Calculated properties

HSE06 run on diamond cubic Si (space group Fd-3m), As on Si's site next to N on Si's site (remark: shallow levels aren't counted) finished: only stable defect charge = 0 e